Computed values

1. BaMoO₃(100) (Pm3̄m)/ZnSb₂O₆(100) (P4₂/mnm): r2SCAN+rVV10 (remark: this method failed a lab check: work of separation) work of separation 2.83 J/m²
2. Cr(110)/CoSi₂(111): r2SCAN+rVV10 (remark: this method failed its lab check) work of separation 3.99 J/m², work of adhesion (at most twice the metal's surface energy) 3.99 J/m², contact angle 74 degrees
3. NaF(100) (Fm3̄m)/MgS(100) (Fm3̄m): r2SCAN+rVV10 work of separation 0.318 J/m², shortest distance across 2.08 Å, interface dipole -2.17 eV
4. Ga(010)/β-silicon nitride-type Si₃N₄(101̄0): r2SCAN+rVV10 (remark: this method failed its lab check) work of separation 1.99 J/m², work of adhesion (at most twice the metal's surface energy) 1.99 J/m²
5. Bi₂Se₃(0001) (R3̄m)/NaInS₂(101̄1) (R3̄m): r2SCAN+rVV10 work of separation 0.269 J/m², shortest distance across 2.81 Å, interface dipole 0.357 eV
6. I4/mcm Fe2B(101) on I4/mcm Co2B(101): r2SCAN+rVV10 work of separation 6.21 J/m², shortest distance across 2.05 Å, contact potential -0.293 eV
7. Pb(001)/LiCl(001): r2SCAN+rVV10 (remark: this method failed a lab check: a work of adhesion's change between two substrates) work of separation 0.23 J/m², work of adhesion (at most twice the metal's surface energy) 0.23 J/m², contact angle 121 degrees
8. K(110) (Im3̄m)/Y₃Ge₅(010) (Fdd2): r2SCAN+rVV10 work of separation 0.801 J/m², shortest distance across 3.20 Å, contact potential -1.65 eV
9. Rh(111)/ZrN(001): r2SCAN+rVV10 work of separation 3.78 J/m², work of adhesion (at most twice the metal's surface energy) 3.78 J/m², contact angle 65 degrees, spacing 2.37 Å
10. Zr(101̄0) (P6₃/mmc)/PdSi(101) (Pnma): r2SCAN+rVV10 work of separation 3.39 J/m², shortest distance across 2.64 Å, contact potential -1.12 eV
11. Au(111) (Fm3̄m)/Sb(0001) (R3̄m): r2SCAN+rVV10 work of separation 1.12 J/m², shortest distance across 2.67 Å, contact potential 1.04 eV
12. Hf₂Si(101) (I4/mcm)/Sr₂Ru₃O₁₀(100) (C2/m): r2SCAN+rVV10 work of separation 5.52 J/m², shortest distance across 1.75 Å, contact potential -0.653 eV
13. Nb(100) (Im3̄m)/ErAs(100) (Fm3̄m): r2SCAN+rVV10 work of separation 2.28 J/m², shortest distance across 2.69 Å, contact potential -0.14 eV
14. NbTe₄(100) (P4/mcc)/AuZn(100) (Pm3̄m), fit 2: r2SCAN+rVV10 work of separation 0.975 J/m², shortest distance across 2.59 Å, contact potential 0.442 eV
15. La₂Zr₂O₇(110) (Fd3̄m)/ZnSnSb₂(110) (I4̄2d): r2SCAN+rVV10 work of separation 0.54 J/m², shortest distance across 2.01 Å, interface dipole -1.53 eV
16. TiAlN₂(001) (P4/mmm) [rock salt (100)]/PtSb(101̄0) (P6₃/mmc): r2SCAN+rVV10 work of separation 1.37 J/m², shortest distance across 2.72 Å, contact potential -2.98 eV